Q: What does HSE06 give for Ni3Si in Fm-3m?
A: The volume of the unit cell (Z = 4) is 167.4 Å³.

Task: estimate the r2SCAN+rVV10 result for Ag4ZnS3 in P1.
Answer: volume of the unit cell 320.6 Å³ and number of atoms in the cell 16

Q: What does HSE12s give for BaPt2Au3 in Cmmm?
A: The volume of the unit cell is 251.7 Å³ and the number of formula units Z is 2.

Task: estimate the PET-OMAD-S (machine-learned potential) result for SnGe3Si in Imm2.
Answer: volume of the unit cell 486.1 Å³ and number of formula units Z 4

Q: What does r2SCAN give for Ni5Be2Bi in P4/nmm?
A: The volume of the unit cell (16 atoms) is 200.2 Å³.

Task: estimate the PBEsol+D3 result for Cs2Mg2SbBi in P4mm.
Answer: volume of the unit cell (Z = 1) 212.0 Å³ and volume per atom 35.34 Å³

Q: What does LDA give for Pd in Fm-3m?
A: The volume of the unit cell (4 atoms) is 56.81 Å³.

Q: What does r2SCAN+rVV10 give for NiGeTe2 in P4/nmm?
A: The volume of the unit cell is 200.9 Å³, the number of formula units Z is 2 and the volume per atom is 25.11 Å³.